Computed values

| crystal | symmetry | method | result | experimental value |
|---|---|---|---|---|
| BiCu3Se3 | R-3, #148 | r²SCAN shifted to the HSE06 gap with spin–orbit coupling | refractive index in the long-wavelength limit 4.70; ε∞ 22.1; n(589 nm) 3.49; optical birefringence (λ → ∞) 0.297; birefringence value (Δn) at λ = 589 nm 0.855; direct absorption edge (α = 1 μm⁻¹) 0.88 eV | - |
| Rb2Fe2Br7 | P1 | r²SCAN+U+rVV10 shifted to the HSE06 gap | refractive index in the long-wavelength limit 1.83; ε∞ 3.35; n(589 nm) 2.00; optical birefringence (λ → ∞) 0.043; birefringence value (Δn) at λ = 589 nm 0.170; direct absorption edge (α = 1 μm⁻¹) 2.24 eV | - |
| SnI4 | P-43m | r²SCAN shifted to the HSE06 gap with spin–orbit coupling | refractive index in the long-wavelength limit 2.18; ε∞ 4.74; n(589 nm) 2.34; direct absorption edge (α = 1 μm⁻¹) 1.47 eV; calculated E_onset − Eg 0.06 eV; direct absorption edge (α = 10 μm⁻¹) 2.90 eV | SnI4 (Pa-3): refractive index = 2.106 (at 589 nm, 298 K) |
| TlPbMnCl5 | C2/c, #15 | r²SCAN+U+rVV10 shifted to the HSE06 gap | refractive index in the long-wavelength limit 1.88; ε∞ 3.54; n(589 nm) 1.93; optical birefringence (λ → ∞) 0.050; birefringence value (Δn) at λ = 589 nm 0.056; Abbe number 24 | - |
| Rb2Cr2US6 | C2/m, #12 | r²SCAN+rVV10 shifted to the HSE06 gap | refractive index in the long-wavelength limit 2.34; ε∞ 5.45; n(589 nm) 2.53; optical birefringence (λ → ∞) 0.288; birefringence value (Δn) at λ = 589 nm 0.503; direct absorption edge (α = 1 μm⁻¹) 1.98 eV | - |
| CH5ClNO3PZn | P21/c, #14 | r²SCAN+rVV10 shifted to the HSE06 gap | refractive index in the long-wavelength limit 1.63; ε∞ 2.66; n(589 nm) 1.65; optical birefringence (λ → ∞) 0.016; birefringence value (Δn) at λ = 589 nm 0.017; Abbe number 62 | - |
| MgFeGeO4 | Imma | r²SCAN+U shifted to the HSE06 gap | refractive index in the long-wavelength limit 1.90; ε∞ 3.62; n(589 nm) 1.95; optical birefringence (λ → ∞) 0.011; birefringence value (Δn) at λ = 589 nm 0.017; direct absorption edge (α = 1 μm⁻¹) 3.67 eV | - |
| Ba3CeCrS6 | R-3c, #167 | r²SCAN+rVV10 shifted to the HSE06 gap | refractive index in the long-wavelength limit 2.24; ε∞ 5.00; n(589 nm) 2.34; optical birefringence (λ → ∞) 0.130; birefringence value (Δn) at λ = 589 nm 0.189; direct absorption edge (α = 1 μm⁻¹) 2.42 eV | - |